{"compound": "Si3GeC6", "space_group": "Cm", "system": "(100) in-plane biaxial strain of +1.5%", "method": "PET-MAD-S 1.6 (machine-learned potential)", "lowest Γ-point phonon frequency excluding acoustic modes (imaginary reported as negative) [cm⁻¹]": 181.2}
{"compound": "BClBrI", "space_group": "P21/m", "method": "r2SCAN+D3(BJ)", "lowest Γ-point phonon frequency excluding acoustic modes (imaginary reported as negative) [cm⁻¹]": 22.01}
{"compound": "LaMoN3", "space_group": "Cmcm", "method": "r2SCAN", "lowest Γ-point phonon frequency excluding acoustic modes (imaginary reported as negative) [cm⁻¹]": 79.68}
{"compound": "MoPd3", "space_group": "R-3m", "system": "+4.5% shear strain between [1-100] and [11-20]", "method": "SevenNet-l3i5 (machine-learned potential)", "lowest Γ-point phonon frequency excluding acoustic modes (imaginary reported as negative) [cm⁻¹]": 54.63}
{"compound": "NiSn", "space_group": "P213", "method": "r2SCAN", "lowest Γ-point phonon frequency excluding acoustic modes (imaginary reported as negative) [cm⁻¹]": 68.63}
{"compound": "Li3AsSe3S", "space_group": "Cm", "system": "on the lattice of Li3SbSe3S", "method": "r2SCAN", "lowest Γ-point phonon frequency excluding acoustic modes (imaginary reported as negative) [cm⁻¹]": 65.55}
{"compound": "CdSiO3", "space_group": "P21/c", "method": "PBEsol", "lowest Γ-point phonon frequency excluding acoustic modes (imaginary reported as negative) [cm⁻¹]": 39.62, "mean clamped-ion dielectric constant": 3.418, "mean long-wavelength refractive index": 1.849, "observed": "CdSiO3 (orthorhombic): refractive index 1.739 (at 589 nm, single value listed)"}
{"compound": "C16H20S2", "space_group": "P-1", "system": "at 2 GPa", "method": "CHGNet 0.3.0+D3(BJ) (machine-learned potential)", "lowest Γ-point phonon frequency excluding acoustic modes (imaginary reported as negative) [cm⁻¹]": 41.21}
{"compound": "epsilon-dititanium nitride", "space_group": "P42/mnm", "method": "HSE06", "lowest Γ-point phonon frequency excluding acoustic modes (imaginary reported as negative) [cm⁻¹]": 72.26}
{"compound": "Cu2SiS3", "space_group": "Cmc21", "system": "(010) in-plane biaxial strain of +1.5%", "method": "r2SCAN", "lowest Γ-point phonon frequency excluding acoustic modes (imaginary reported as negative) [cm⁻¹]": 69.93, "mean clamped-ion dielectric constant": 7.875, "mean long-wavelength refractive index": 2.806}
{"compound": "InPS3Se", "space_group": "P1", "system": "uniaxially strained by -3% along [001]", "method": "r2SCAN", "lowest Γ-point phonon frequency excluding acoustic modes (imaginary reported as negative) [cm⁻¹]": 65.99, "mean clamped-ion dielectric constant": 5.463, "mean long-wavelength refractive index": 2.337}
{"compound": "V2Os", "space_group": "P-3m1", "system": "at the lattice parameters of Nb2Os", "method": "r2SCAN", "lowest Γ-point phonon frequency excluding acoustic modes (imaginary reported as negative) [cm⁻¹]": 87.43}